DFT results

Q: What does at 2090 nm, r²SCAN carried to HSE06's gap by Miller's rule give for ordered Mg0.5Cd0.5S in F-43m (wavelength: 2090)?
A: The highest phase-matchable effective SHG coefficient at 2090 nm is 0.00 pm/V, the NLO FOM d²/n³ (phase-matched, 2090 nm) is 0.00 pm²/V², the powder d_eff (λ = 2090 nm) is 4.07 pm/V and the maximum SHG coefficient d for parallel pump and harmonic polarizations at 2090 nm is 5.56 pm/V.